Calculated properties

PtPd<sub>5</sub>Sc<sub>6</sub> (Immm) / r2SCAN / average Bader charge of Sc: 1.62 e / average Bader charge of Pd: -1.54 e / average Bader charge of Pt: -2.01 e
Sn<sub>2</sub>AuPd<sub>3</sub>La<sub>2</sub> (P3m1) / r2SCAN / formation energy: -0.84 eV atom⁻¹
FrVTeO6 (Imma) / r2SCAN / E<sub>hull</sub>: 0.0 meV per atom / mass density: 6.49 g/cm³ / formation energy E<sub>f</sub> calculated with spin–orbit coupling (SOC): -1.828 eV atom⁻¹
RuSmGe (P4/nmm) / r2SCAN / 11 component of the elastic stiffness tensor in Voigt notation: 187 GPa / 12 component of the elastic stiffness tensor in Voigt notation: 65.1 GPa / 13 component of the elastic stiffness tensor in Voigt notation: 61.0 GPa / 33 component of the elastic stiffness tensor in Voigt notation: 132 GPa / 44 component of the elastic stiffness tensor in Voigt notation: 32.9 GPa / 66 component of the elastic stiffness tensor in Voigt notation: 96.2 GPa
NdBr3 (Cmcm), sheet, 1 layer / rVV10+SOC / surface electron affinity (EA): 6.18 eV
Ce<sub>2</sub>CN<sub>3</sub>Cl (Cmmm) / r2SCAN / effective density of states at the valence band edge at 300 K: 6e+20 cm^-3 / valence-band separation E<sub>v1</sub> − E<sub>v2</sub> within the VBM spin channel: 0.03 eV / energy separation between the spin-up and spin-down valence-band maxima: 1.96 eV
La2MgTiO6 (P21/c), Al on Ti's site / r2SCAN with HSE06 band edges / ZPL energy for electron capture by the 0 charge state: 4.10 eV / lattice relaxation energy for electron capture by the 0 charge state: 1.12 eV / avg. phonon energy (e⁻ capture at q = 0): 57 meV / Huang–Rhys factor (lower bound) for electron capture in the 0 charge state: 19.6 / classical barrier for electron capture by multiphonon emission at a center of charge 0: 2.00 eV / emission peak energy for radiative electron capture in charge state 0: 2.99 eV
Ga<sub>4</sub>Np (Imma) / r2SCAN / ħω_p: 2.97 eV / root-mean-square Fermi velocity: 4.72 ×10⁵ m/s / electrical resistivity times electron MFP: 28.3 ×10⁻¹⁶ Ω m² / minimum plasma energy ħω_p: 2.53 eV / largest intraband plasma frequency: 3.64 eV / product of bulk resistivity and mean free path (ρ<sub>0λ</sub>) along the optimal axis: 20.7 ×10⁻¹⁶ Ω m²
InCo<sub>5</sub>Y<sub>5</sub> (Cmcm) / r2SCAN / average Bader charge of Y: 1.48 e / average Bader charge of Co: -1.34 e / average Bader charge of In: -0.73 e
LiMgVO4 (Cmcm) / r2SCAN / energy spacing of the two uppermost valence bands: 0.06 eV
OsAg<sub>3</sub>Br<sub>8</sub> (C222) / r2SCAN+rVV10 / magnetic moment: 0.00 μ_B/atom
CaZn(AsO4)F (C2/c) / r2SCAN / number of 3d electrons per zinc atom in filled states: 9.9 / occupied Zn 3d band center relative to the valence band maximum: -3.50 eV / number of 4s electrons per arsenic atom in filled states: 0.5 / occupied As 4s band center relative to the valence band maximum: -8.27 eV / number of 4p electrons per arsenic atom in filled states: 1.2 / occupied As 4p band center relative to the valence band maximum: -4.54 eV
AgMgAlF6 (P-31c) / r2SCAN / density of states effective mass for electrons: 0.60 m_e / conduction band effective density of states N<sub>c</sub> at 300 K: 1.2e+19 cm^-3 / gap to the next-higher conduction band: 1.09 eV / m<sub>h</sub>: 6.1 m_e / density-of-states mass m<sub>d</sub>* for holes: 25 m_e / effective density of states at the valence band edge at 300 K: 3.1e+21 cm^-3
Ni<sub>15</sub>Ca<sub>2</sub>Sb<sub>2</sub> (R-3m) / r2SCAN / formation energy: -0.01 eV atom⁻¹
Al<sub>3</sub>Cu<sub>2</sub>Pd (P4/mmm) / r2SCAN / bulk elastic modulus: 146 GPa
Zn<sub>3</sub>Cd<sub>2</sub>MgTe<sub>6</sub> (P3m1) / PET-OMat-S (machine-learned potential) / volume: 32.6 Å^3/atom